Computed values

Crystal; System; Theory; Remark; Result
ZnSe (zinc selenide); C diffusing interstitially, 2+ charge state; r²SCAN; this method missed its lab check; E_mig for diffusion in three dimensions 0.63 eV
3C-SiC; B diffusing interstitially, 3+ charge state; CCSD(T) embedded in RPA+; this method missed its lab check; E_mig for diffusion in three dimensions 3.07 eV
Si; diffusion of the C_Si-V_Si complex, 1- charge state, unpaired electrons: 1; RPA+ on r²SCAN's orbitals; "r2SCAN's gap at that k-point is only 0.47 eV in one structure, and the RPA is unsure at small gaps; The program warned of lost_moment; this method missed its lab check"; E_mig for diffusion in three dimensions 2.70 eV
GaP (gallium phosphide); diffusion of the Ge_Ga-V_Ga complex, 2- charge state; CCSD(T) embedded in RPA+; this method missed its lab check; E_mig for diffusion in three dimensions 2.43 eV
hexagonal BN; S diffusing interstitially, 2- charge state; HSE06; -; 2D migration barrier in the (0 0 1) plane 1.07 eV
diamond-cubic C; H diffusing interstitially, 1+ charge state; HSE06; -; E_mig for diffusion in three dimensions 0.15 eV